Crystal  System  Theory  Remark  Result
baddeleyite (ZrO₂)  complex of O-site C and Zr-site Ti  HSE06 hybrid DFT  some electrons of C_O–Ti_Zr(-3) may be the host's own  binding energy (positive if they attract) (C_O(-2) + Ti_Zr(-1) → C_O–Ti_Zr(-3)) -0.51 eV
alpha-GaN  complex of N-site O and a N interstitial  r2SCAN meta-GGA  the host may rearrange around O_N–N_i(+1)  binding energy (positive if they attract) (O_N(+1) + N_i(0) → O_N–N_i(+1)) 0.19 eV